Calculations on hole transport in Ag<sub>3</sub>O (P-31m) with HSE06 + SOC yield a Seebeck coefficient at 900 K and a carrier concentration of 1e+18 cm⁻³ of -84 uV/K, a Seebeck coefficient at 900 K and a carrier concentration of 1e+19 cm⁻³ of -80 uV/K, a Seebeck coefficient at 900 K and a carrier concentration of 1e+20 cm⁻³ of -29 uV/K and a Seebeck coefficient at 900 K and a carrier concentration of 1e+21 cm⁻³ of 116 uV/K. With r2SCAN + SOC, we obtain for holes in Y2MgPtO6 (P21/c) a Seebeck coefficient at 900 K and a carrier concentration of 1e+18 cm⁻³ of 773 uV/K, a Seebeck coefficient at 900 K and a carrier concentration of 1e+19 cm⁻³ of 575 uV/K, a Seebeck coefficient at 900 K and a carrier concentration of 1e+20 cm⁻³ of 378 uV/K and a Seebeck coefficient at 900 K and a carrier concentration of 1e+21 cm⁻³ of 186 uV/K. Calculations on mobile electrons in BaTaVO<sub>6</sub> (P3) with HSE06 + SOC (remark: The electrons are so heavy that they may hop rather than move in bands, which the calculation assumes) yield a Seebeck coefficient at 900 K and a carrier concentration of 1e+18 cm⁻³ of -886 uV/K, a Seebeck coefficient at 900 K and a carrier concentration of 1e+19 cm⁻³ of -687 uV/K, a Seebeck coefficient at 900 K and a carrier concentration of 1e+20 cm⁻³ of -489 uV/K and a Seebeck coefficient at 900 K and a carrier concentration of 1e+21 cm⁻³ of -291 uV/K. Calculations on holes in Cd2Ta2O7 (Fd-3m) with HSE06 + SOC yield a Seebeck coefficient at 900 K and a carrier concentration of 1e+18 cm⁻³ of 840 uV/K, a Seebeck coefficient at 900 K and a carrier concentration of 1e+19 cm⁻³ of 642 uV/K, a Seebeck coefficient at 900 K and a carrier concentration of 1e+20 cm⁻³ of 443 uV/K and a Seebeck coefficient at 900 K and a carrier concentration of 1e+21 cm⁻³ of 244 uV/K.